| formula | space group | case | functional | remark | result |
|---|---|---|---|---|---|
| Ga$_{3}$AlN$_{3}$As | R3m | at the lattice parameters of Ga$_{3}$AlN$_{3}$P | optB88-vdW | doubtful: the gap is so narrow that the bands may be crossed or inverted | calculated minimum direct band gap 0.067 eV |
| intermetallic Y$_{6}$MgPd$_{2}$ | Immm | - | DFT-r2SCAN | - | number of 4d electrons per yttrium atom in filled states 2.1; normalized first moment of the occupied Y 4d projected density of states about E$_{F}$ -1.31 eV; number of 4d electrons per palladium atom in filled states 9.3; normalized first moment of the occupied Pd 4d projected density of states about E$_{F}$ -3.68 eV |
| Ba3BiP | Pnma | - | r2SCAN+SOC | - | spin-orbit-induced spin splitting in the valence band 0.00 meV; coefficient α of the SOC-induced valence-band spin splitting 0.00 eV Å; conduction band spin-splitting energy 0.00 meV; coefficient α of the linear-in-k spin splitting in the conduction band 0.00 eV Å |
| K$_{4}$GeO$_{4}$ (potassium orthogermanate) | P$\bar{1}$ | - | DFT-r2SCAN | - | mean Bader effective charge Q$_{B}$ of K 0.83 e; mean Bader effective charge Q$_{B}$ of Ge 2.33 e; mean Bader effective charge Q$_{B}$ of O -1.41 e |
| L11 PtCu | R$\bar{3}$m | under 9 GPa pressure | MACE-MPA-0 (machine-learned potential) | - | cell volume per atom 13.4 Å3/atom |
| glassy Al0.71Ge0.21Si0.08O1.645 | - | - | r2SCAN with HSE06's shift | a learned potential made the glass | calculated optical band gap E$_{g}$ from the Tauc plot 4.899 eV; RI at 633 nm 1.691 |
| C$_{15}$H$_{13}$Cl$_{4}$N$_{3}$Zn | Imm2 | - | r2SCAN+rVV10 shifted to the HSE06 gap | - | a-axis refractive index at 589 nm 1.57; RI at 589 nm (along b) 2.02; RI at 589 nm (along c) 1.95 |
| Ce$_{2}$Rh$_{6}$P (cerium rhodium phosphide) | Fm$\bar{3}$m | - | DFT-r2SCAN | - | abs. cross section per particle volume (small sphere in water, 400–700 nm) 9.2 μm²/μm³; abs. cross section per particle volume (small sphere in water, 700–1350 nm) 4.7 μm²/μm³ |
| orthorhombic tungstic oxide | Pbcn | - | DFT-r2SCAN | - | principal component of the electric field gradient at the tungsten site 15.4 ×10²¹ V/m²; electric field gradient asymmetry η at the tungsten nucleus 0.80 |
| PbMnO(BO$_{3}$) | Pnma | - | r2SCAN+U | - | phonon contribution to the Helmholtz free energy (T = 50 K) 82 meV atom⁻¹; phonon contribution to the Helmholtz free energy (T = 100 K) 80 meV atom⁻¹; phonon contribution to the Helmholtz free energy (T = 200 K) 70 meV atom⁻¹; phonon contribution to the Helmholtz free energy (T = 298 K) 53 meV atom⁻¹; phonon contribution to the Helmholtz free energy (T = 600 K) -33 meV atom⁻¹; phonon contribution to the Helmholtz free energy (T = 1000 K) -199 meV atom⁻¹ |
| intermetallic Y$_{6}$PtCu$_{23}$Zn$_{6}$ | P3m1 | - | DFT-PBEsol | - | E$_{f}$ -0.27 eV per atom |
| Ca$_{2}$Ir$_{4}$ZnP$_{3}$ (calcium iridium zinc phosphide) | P$\bar{4}$m2 | - | DFT-r2SCAN | - | bulk modulus K 174 GPa |
| Tl$_{3}$VSe$_{4}$ (thallium vanadium selenide) | I$\bar{4}$3m | - | r2SCAN+rVV10 | - | bulk modulus K 28 GPa |
| RuP$_{3}$O$_{9}$ | P$\bar{1}$ | calculated at 600 K | DFT-r2SCAN | - | intragrain lattice thermal conductivity along a for a grain size of 100 nm 2.4 W/m-K; single-grain lattice thermal conductivity κ$_{l}$ (b axis, 100 nm grain) 2.4 W/m-K; phonon thermal conductivity in the c direction inside one 100 nm grain 2.3 W/m-K |
| C2/m Al2O3(100) on P63/mmc CuScO2(11-22), fit 2 | - | - | r2SCAN+rVV10 | - | work of interfacial separation 1.37 J/m²; minimum distance across the interface d$_{min}$ 1.82 Å; potential step due to the interface dipole 0.261 eV |
| NaCdClBr$_{2}$ | P2$_{1}$/m | - | DFT (LDA) | doubtful: it includes the strain energy of another functional's geometry | E$_{f}$ -1.42 eV per atom |
| SnV$_{4}$O$_{12}$ (tin vanadium oxide) | C2 | - | r2SCAN shifted to the HSE06 gap | - | direct absorption onset at α = 1 μm⁻¹ 4.34 eV; calculated blueshift of the absorption onset from the bandgap 0.10 eV; direct absorption onset at α = 10 μm⁻¹ 4.59 eV; optical absorption coefficient for vertical transitions at a wavelength of 589 nm 0.00 per μm; theoretical maximum power conversion efficiency of a 0.5 μm thick solar cell from direct absorption 0.0 % |
| TiMoCN | Pmm2 | - | DFT-PBEsol | - | intrinsic resistivity at 300 K 39.2 micro-ohm cm |
| Bi3ScO6 | R-3 | interstitial H, in the growth that favours it most | r2SCAN with HSE06 band edges | - | ΔH$_{f}$ (E$_{F}$ = E$_{VBM}$ + E$_{g}$/2) 0.57 eV |
| LiNbO$_{3}$ (LN) | Pbcm | - | DFT-r2SCAN | - | number of 4d electrons per niobium atom in filled states 2.5; occupied Nb 4d band center relative to the valence band maximum -3.37 eV; number of 2p electrons per oxygen atom in filled states 4.9; occupied O 2p band center relative to the valence band maximum -1.91 eV |
| intermetallic CaCuSn$_{4}$ | Cmcm | - | DFT-r2SCAN | - | 44 component of the elastic stiffness tensor in Voigt notation 7.5 GPa; 55 component of the elastic stiffness tensor in Voigt notation 14.5 GPa; 66 component of the elastic stiffness tensor in Voigt notation 23.7 GPa |
| ordered Zr$_{0.5}$Ti$_{0.5}$N | C2 | Sn substitutional on Ti ($\mathrm{Sn_{Ti}}$) (site 2 of 3), 1/8 substitution | DFT-PBEsol | - | a-axis length 10.82 Å; length of lattice vector b 6.275 Å; unit-cell edge length c 5.411 Å; average bond length at the dopant site (6 nearest neighbors) 2.178 Å; change in cell volume per atom 2.043 % |
| ordered Co$_{2}$Ge$_{0.5}$Si$_{0.5}$ | Pbam | - | DFT-r2SCAN | - | cell volume per atom 11.0 Å3/atom |
| intermetallic LaPdBi$_{2}$ | I4/mmm | - | r2SCAN+rVV10 | - | worst-axis ρ$_{0λ}$ 31.3 ×10⁻¹⁶ Ω m² |
| intermetallic Ti$_{3}$GaAl$_{2}$ | Cmmm | - | DFT-HSE06 | - | elastic Debye temperature θ$_{D}$ 559.5 K |
| LiZnGe (lithium zinc germanide) | P$\bar{6}$m2 | - | DFT-r2SCAN | - | abs. cross section per particle volume (small sphere in water, 400–700 nm) 7.1 μm²/μm³; abs. cross section per particle volume (small sphere in water, 700–1350 nm) 7.0 μm²/μm³ |
| intermetallic NiCu$_{4}$Al$_{5}$ (51$\bar{1}$) | C2/m | spin-restricted | DFT-r2SCAN | - | E$_{surf}$ 1.62 J/m² |
| YCo$_{2}$GeB | I4mm | - | DFT-r2SCAN | - | Drude plasma frequency 4.42 eV; r.m.s. Fermi speed 4.61 ×10⁵ m/s; interconnect figure of merit ρλ 12.4 ×10⁻¹⁶ Ω m²; minimum unscreened plasma frequency 3.60 eV; plasma frequency along the direction where it is highest 5.73 eV; ρλ along the most favorable axis 7.33 ×10⁻¹⁶ Ω m² |
| BaSrAg2Se2F2 | P4mm | electrons | HSE06+SOC | - | (PF/τ)_max (300 K) 2.3 ×10¹⁰ W/(m K² s); (PF/τ)_max (600 K) 6.0 ×10¹⁰ W/(m K² s); (PF/τ)_max (900 K) 10 ×10¹⁰ W/(m K² s) |
| Ca$_{2}$PtInN (calcium platinum indium nitride) | P4/mmm | - | optB86b-vdW | doubtful: it includes the strain energy of another functional's geometry | E$_{f}$ -0.62 eV per atom |
| ordered Ba$_{0.25}$Sr$_{0.75}$O | Cmmm | calculated at 300 K | DFT-r2SCAN | - | intragrain lattice thermal conductivity along a for a grain size of 100 nm 2.7 W/m-K; single-grain lattice thermal conductivity κ$_{l}$ (b axis, 100 nm grain) 2.5 W/m-K; phonon thermal conductivity in the c direction inside one 100 nm grain 3.1 W/m-K |
| intermetallic Ba$_{2}$SrBi$_{2}$ | Ibam | - | r2SCAN+rVV10 | - | m*$_{DOS}$ (electrons) 0.19 m₀; conduction-band effective DOS at 300 K 2e+18 per cm³; gap to the next-higher conduction band 0.36 eV; hole effective mass 0.41 m₀; hole density-of-states effective mass 0.50 m₀; 300 K effective density of valence-band states N$_{V}$ 9e+18 per cm³ |